Calculated properties

We ran r²SCAN0+SOC on Cd8S6TeSe (Pm, no. 6) and found that its conventional cell volume is 425.7 Å³ and its number of formula units Z is 1.
We ran r²SCAN on Zr2FeCo2NiSi4 (P-4m2, no. 115) and found that its conventional cell volume (Z = 1) is 135.2 Å³.